Crystal & Theory & Remark & Work function of the separated electrode [eV] & Unrelaxed W$_{ad}$ [J/m^2] \\
\hline
crystalline MoTiN2 on amorphous ZrO2 & r2SCAN & a learned potential made the glass & 3.120 & 2.136 \\